Calculated properties

[r²SCAN+rVV10 with HSE06 band edges] Co2Al9(101) [P21/c]/CaMg2As2(0001) [P-3m1] Schottky contact (remark: this method failed a lab check: a barrier's change between two metals on one substrate): electron barrier = 0.878 eV, hole barrier = 0.965 eV
[r²SCAN with HSE06 band edges] N-terminated diamond(100) contacted by Ti3Pt (remark: this method failed its lab check): electron barrier = 3.22 eV, hole barrier = 2.08 eV
[r²SCAN with HSE06 band edges] TiIr on Cd2SeTe(110) (remark: this method failed its lab check): electron barrier = -0.28 eV, hole barrier = 1.37 eV
[r²SCAN+rVV10 with HSE06 band edges] Imm2 Cu2SnTe3(010) on Fd-3m ZnGa2O4(110) (remark: this method failed a lab check: a barrier's change between two metals on one substrate): electron barrier = 0.582 eV, hole barrier = 3.84 eV
[r²SCAN with HSE06 band edges] ZnO(10-10) contacted by AuGa (remark: this method failed its lab check): electron barrier = -0.08 eV, hole barrier = 2.58 eV
[r²SCAN+rVV10 with HSE06 band edges] RuO2(110) [P42/mnm]/ZrSe2(0001) [P-3m1] Schottky contact (remark: this method failed a lab check: a barrier's change between two metals on one substrate): electron barrier = 0.37 eV, hole barrier = 0.48 eV
[r²SCAN+rVV10 with HSE06 band edges] film of V(110) on La-terminated La2SiO5(010) (X1 oxyorthosilicate type): electron barrier = 1.83 eV
[r²SCAN with HSE06 band edges] Eu on Ge(110): electron barrier = 0.747 eV, hole barrier = -0.0942 eV
[r²SCAN+rVV10 with HSE06 band edges] Pt2Si(112) [I4/mmm]/MoS2(0001) [R3m] Schottky contact (remark: this method failed a lab check: a barrier's change between two metals on one substrate): electron barrier = 0.60 eV, hole barrier = 0.81 eV
[r²SCAN+rVV10 with HSE06 band edges] PtSi(011) [Pnma]/RbSmSe2(11-20) [R-3m] Schottky contact (remark: this method failed a lab check: a barrier's change between two metals on one substrate; 4f levels left out): electron barrier = 0.855 eV, hole barrier = 1.66 eV
[r²SCAN+rVV10 with HSE06 band edges] Ti2CCl2–monolayer WSSe (S side down) interface (remark: this method failed a lab check: a barrier's change between two contacts, against spectra): electron barrier = 0.733 eV, hole barrier = 1.197 eV
[r²SCAN with HSE06 band edges] AlGaAs2(001) contacted by ZrC (remark: this method failed a lab check: a barrier's change between two contacts on one III–V crystal; this method failed a lab check: a barrier's change between two nitrides or other such compounds on Si or Ge): electron barrier = 0.57 eV, hole barrier = 1.17 eV
[r²SCAN with HSE06 band edges] Al on GaP(001) (remark: this method failed a lab check: a barrier's change between two contacts on one III–V crystal; this method failed a lab check: a barrier's change between two nitrides or other such compounds on Si or Ge): electron barrier = 1.29 eV, hole barrier = 0.940 eV [experiment: Al on GaP: Schottky barrier for electrons 1.07 eV (300 K, n-type), Schottky barrier for holes 1.17 eV (interface Fermi level above valence-band maximum)]
[r²SCAN+rVV10 with HSE06 band edges] TaS2–monolayer antimonene interface (remark: this method failed a lab check: a barrier's change between two contacts, against spectra): electron barrier = 1.64 eV, hole barrier = -0.175 eV
[r²SCAN with HSE06 band edges] InAs(110) contacted by Sr (remark: this method failed a lab check: a barrier's change between two contacts on one III–V crystal; this method failed a lab check: a barrier's change between two nitrides or other such compounds on Si or Ge): electron barrier = -0.671 eV, hole barrier = 0.920 eV
[r²SCAN+rVV10 with HSE06 band edges] CuTe(001) [Pmmn]/GeSe(100) [Pnma] Schottky contact (remark: this method failed a lab check: a barrier's change between two metals on one substrate): electron barrier = 0.93 eV, hole barrier = 0.40 eV